Formula; Space group; Case; Theory; Cell volume per atom [Å³ per atom]
GaAl2BN4; I-4; at 3 GPa; r²SCAN; 9.3